Calculated properties

Within r2SCAN+rVV10, Ca2H3O6Ru [R3] is found to have a magnetic moment per formula unit of 0.00 μB.
beta-Er2O7Si2 was studied in r2SCAN (remark: doubtful: the cell isn't fully relaxed; other calculations of this phase find no net moment), where its magnetic moment per formula unit equals 6.00 μB.